Calculated properties

Task: estimate the r²SCAN+D3(BJ)-ATM result for KMgSbCl₆ (P312).
Answer: cell volume V (Z = 1) 259.7 Å³ and volume per atom 28.86 Å³

Task: estimate the GGA-PBE result for magnesium tantalate (MgTa₂O₆) (Amm2).
Answer: cell volume V 314.0 Å³ and number of formula units Z 2

Q: What does MACE-MPA-0 (machine-learned potential) give for Li2HgTe2 (I4/mmm)?
A: The cell volume V is 309.5 Å³ and the number of formula units Z is 2.

Task: estimate the r²SCAN+rVV10 result for In₂Al₂P₃Sb (Pm).
Answer: cell volume V 199.0 Å³, number of formula units Z 1 and volume per atom 24.88 Å³

Task: estimate the r²SCAN result for PdAu₃In₆ (P3m1).
Answer: cell volume V (Z = 1) 227.8 Å³

Task: estimate the PBEsol+D3(BJ) result for In3PAs2 (Imm2).
Answer: cell volume V 323.2 Å³ and number of atoms in the cell 12

Q: What does HSE give for CGe (I212121)?
A: The cell volume V is 192.5 Å³ and the number of atoms in the cell is 16.

Q: What does GGA-PBEsol give for PbSnSeTe (P2/m)?
A: The cell volume V (8 atoms) is 239.8 Å³ and the volume per atom is 29.97 Å³.

Task: estimate the r²SCAN result for Mg₂InSbN₄ (Pmn2₁).
Answer: cell volume V 222.7 Å³, number of formula units Z 2 and volume per atom 13.92 Å³

Task: estimate the r²SCAN result for LaPaN2Se (I4mm).
Answer: cell volume V 196.0 Å³ and number of atoms in the cell 10

Q: What does r²SCAN+rVV10 give for BiHg₂O(BO₃) (Cm)?
A: The cell volume V (Z = 2) is 254.9 Å³.

Q: What does GGA-PBEsol give for GeSi5C5Sn (Cm)?
A: The cell volume V is 302.2 Å³ and the number of atoms in the cell is 24.

Task: estimate the HISS result for In₂GaAsPSb (Cm).
Answer: cell volume V (12 atoms) 323.4 Å³

Q: What does r²SCAN give for Au5ZnSb (P4/mmm)?
A: The cell volume V (Z = 1) is 134.7 Å³.

Task: estimate the r²SCAN+rVV10 result for AmOAt (P4/nmm).
Answer: cell volume V 155.6 Å³ and number of atoms in the cell 6

Q: What does r²SCAN give for Li2CdSiSe4 (I-42m)?
A: The cell volume V (Z = 2) is 382.0 Å³.

Task: estimate the DFT-LDA result for Sc4GeTe3 (Pm-3m).
Answer: cell volume V (8 atoms) 181.2 Å³

Q: What does GGA-PBEsol give for SbO2 (I41/amd)?
A: The cell volume V (12 atoms) is 186.3 Å³.

Q: What does rVV10 give for iodine trifluoride (IF₃) (Cmc2₁)?
A: The cell volume V (Z = 4) is 276.7 Å³.

Q: What does rVV10 give for As₄S₃Te₃ (C2/m)?
A: The cell volume V is 521.8 Å³, the number of formula units Z is 2 and the volume per atom is 26.09 Å³.

Q: What does GGA-PBEsol give for cesium sodium lanthanum chloride (Cs₂NaLaCl₆) (P4/mmm)?
A: The cell volume V is 327.8 Å³ and the number of formula units Z is 1.

Q: What does MACE-MPA-0 (machine-learned potential) give for ReIr₅ (Cmmm)?
A: The cell volume V is 173.9 Å³, the number of formula units Z is 2 and the volume per atom is 14.49 Å³.

Q: What does HSEsol give for Mg₇Be₁₅In₂Te₂₄ (P1)?
A: The cell volume V (Z = 1) is 1235 Å³.

Task: estimate the HSE result for Ba₂PtTiO₅ (Pmm2).
Answer: cell volume V 127.9 Å³, number of atoms in the cell 9 and volume per atom 14.21 Å³

Task: estimate the HSE result for Cs₂Te₅ (C2/m).
Answer: cell volume V (Z = 2) 613.8 Å³

Task: estimate the DFT-LDA result for ZrTi3N4 (Cmmm).
Answer: cell volume V 155.7 Å³, number of atoms in the cell 16 and volume per atom 9.730 Å³

Q: What does HSE03 give for Sc₂Co (I4/mcm)?
A: The cell volume V is 222.2 Å³ and the number of atoms in the cell is 12.

Q: What does PET-OMat-S+D3(BJ) (machine-learned potential) give for MgAlGaSe₂Te₂ (C2)?
A: The cell volume V is 393.4 Å³ and the number of formula units Z is 2.

Task: estimate the GGA-PBE result for ScGa3O6 (R3).
Answer: cell volume V (hexagonal axes, 30 atoms) 317.3 Å³

Q: What does PW91 give for HfZrCN (P3m1)?
A: The cell volume V (Z = 1) is 49.57 Å³ and the volume per atom is 12.39 Å³.

Task: estimate the PET-MAD-S 1.6 (machine-learned potential) result for potassium lutetium sulfide (KLuS₂) (P3̄m1).
Answer: cell volume V 99.64 Å³, number of atoms in the cell 4 and volume per atom 24.91 Å³

Q: What does r²SCAN give for KNi(SeH)Se (P21/m)?
A: The cell volume V is 232.5 Å³ and the number of formula units Z is 2.